Simulation summary

1. ordered Ni₂Ge₀.₅Si₀.₅ [R3̄m, rhombohedral]: GGA-PBE unit cell volume (hexagonal axes) 237.3 Å³, number of atoms in the cell 18
2. Mo₂Te₄V [P1̄, triclinic]: GGA-PBEsol unit cell volume (Z = 1) 149.7 Å³